With PBEsol, we obtain for Pb6O [P-31c] a cell volume of 369.0 Å³ and a number of atoms in the cell of 14.